First-principles data

[r2SCAN+rVV10] F-43m InAs(110) on R32 Ga7Te10(01-12): work of separation W_sep = 0.580 J/m^2, minimum distance across the interface d_min = 2.41 angstrom, interface dipole potential step ΔV = -0.213 eV
[r2SCAN+rVV10] Ni (001)–WO3 (010) interface (remark: this method failed a lab check: a work of adhesion's change between two substrates): work of separation W_sep = 1.12 J/m^2, work of adhesion (capped at twice the metal surface energy) = 1.12 J/m^2, angle of contact = 128 °
[r2SCAN+rVV10] tetragonal InGaP2 (112) [zincblende (110)] covered by cubic AlP (110): ideal work of separation = 2.05 J/m^2, closest atomic contact across the interface = 2.37 angstrom, interfacial dipole shift = 0.06 eV
[r2SCAN+rVV10] rhombohedral MnTiO3 (0001) covered by rhombohedral RbLaS2 (0001): work of separation W_sep = 0.530 J/m^2, minimum distance across the interface d_min = 2.51 angstrom, interface dipole potential step ΔV = -2.34 eV